Formula; Symmetry; System; Method; Result
Ba2YGaS5; Cmc21, No. 36; -; r2SCAN+rVV10; conduction-band effective mass 0.38 m_0
CaGaO(BO3); Ccc2, No. 37; Li-for-Ca substitution, under the most favorable growth conditions for the defect; r2SCAN with HSE06 band edges; energy of defect formation with the Fermi level at the gap centre 1.47 eV